{"compound": "orthorhombic CsI4Sc", "space_group": "Cmmm", "method": "PBEsol", "remark": "doubtful", "mean electron mass [electron masses]": 1.20}
{"compound": "orthorhombic AgAsHg2O4", "space_group": "Pbam", "method": "r2SCAN", "mean electron mass [electron masses]": 0.28}